First-principles data

Zr6CoSb2 (P-62m, #189)
functional: r²SCAN
interband ε2 (3 eV): 14
interband ε2 (5 eV): 10

Fe2Al3 (I4/mmm)
functional: r²SCAN
interband ε2 (3 eV): 13
interband ε2 (5 eV): 15

Y4FeGa12 (Im-3m, #229)
functional: r²SCAN
interband ε2 (0.5 eV): 99
interband ε2 (0.75 eV): 56
interband ε2 (1 eV): 52
interband ε2 (1.25 eV): 42
interband ε2 (1.5 eV): 36
interband ε2 (2 eV): 27

La2PdSn8 (P4/mmm, #123)
functional: r²SCAN
interband ε2 (3 eV): 14
interband ε2 (5 eV): 6.0

Mg7Pt2Au2 (Imm2, #44)
functional: r²SCAN
interband ε2 (3 eV): 7.0
interband ε2 (5 eV): 3.5

In2RhS4 (Imma)
functional: r²SCAN
interband ε2 (3 eV): 6.1
interband ε2 (5 eV): 8.4

BaSr2Zn6 (P6/mmm, #191)
functional: r²SCAN
interband ε2 (3 eV): 3.8
interband ε2 (5 eV): 3.5

LaCu2Al4Si (P4/nmm, #129)
functional: r²SCAN
interband ε2 (0.5 eV): 48
interband ε2 (0.75 eV): 36
interband ε2 (1 eV): 33
interband ε2 (1.25 eV): 24
interband ε2 (1.5 eV): 23
interband ε2 (2 eV): 19

Sr2ZnGa3 (Fmmm)
functional: r²SCAN
interband ε2 (0.5 eV): 33
interband ε2 (0.75 eV): 20
interband ε2 (1 eV): 18
interband ε2 (1.25 eV): 22
interband ε2 (1.5 eV): 25
interband ε2 (2 eV): 8.2

Zr5Si3B (P63/mcm, #193)
functional: r²SCAN
interband ε2 (0.5 eV): 46
interband ε2 (0.75 eV): 25
interband ε2 (1 eV): 23
interband ε2 (1.25 eV): 19
interband ε2 (1.5 eV): 14
interband ε2 (2 eV): 19

Ti2Rh5Au (Pbam, #55)
functional: r²SCAN
interband ε2 (3 eV): 29
interband ε2 (5 eV): 6.5

Zr3Rh9Sn3Si2 (P-62m, #189)
functional: r²SCAN
interband ε2 (3 eV): 17
interband ε2 (5 eV): 9.3